Simulation summary

Crystal	Space group	Theory	DOS at EF with SOC [per eV per atom]
SrAuZnSi2	#119	r2SCAN	0.22